| compound | space group | theory | result |
|---|---|---|---|
| monoclinic CuMn2O5 | C2/c, #15 | r2SCAN+U | occupation n_3d per Cu atom 9.2; copper 3d band centre (filled states only, valence band top at zero) -3.28 eV; occupation n_3d per Mn atom 4.8; manganese 3d band centre (filled states only, valence band top at zero) -4.15 eV; occupation n_2p per O atom 5.0; oxygen 2p band centre (filled states only, valence band top at zero) -3.21 eV |
| monoclinic TiNb5 | C2/m, #12 | r²SCAN | occupation n_3d per Ti atom 2.7; barycentre of the filled part of the Ti 3d band referenced to the Fermi energy -1.28 eV; occupation n_4d per Nb atom 4.3; barycentre of the filled part of the Nb 4d band referenced to the Fermi energy -1.64 eV |